Simulation summary

Compound & Space group & Functional & Result \\
\hline
Pt2Mo-type MoNi2 & Immm, #71 & r2SCAN meta-GGA & cell volume V (6 atoms) 72.06 Å³; volume per atom 12.01 Å³ \\
Rb3FeSe4 & C2, #5 & r²SCAN+rVV10 & unit-cell volume 525.0 Å³; number of atoms in the cell 16; volume per atom 32.81 Å³ \\
Li2Ca2Cu3As3 & P63/mmc, #194 & r²SCAN+rVV10 & unit cell volume (Z = 2) 349.4 Å³ \\
Ge2SiN4 & Pm, #6 & SevenNet-l3i5+D3(BJ) (machine-learned potential) & volume of the conventional unit cell 164.6 Å³; number of atoms in the cell 14 \\
Mn2AuS4 & Fd-3m, #227 & r2SCAN meta-GGA & cell volume V (Z = 8) 1051 Å³ \\
ReGaSi & P4/nmm, #129 & DFT (PBEsol) & unit cell volume 81.17 Å³; number of atoms in the cell 6 \\
BeSiS3 & C2221, #20 & r²SCAN+rVV10 & conventional cell volume 359.4 Å³; number of atoms in the cell 20 \\
Bi2OS2 & P4/nmm, #129 & r²SCAN+rVV10 & unit cell volume (10 atoms) 216.8 Å³; volume per atom 21.68 Å³ \\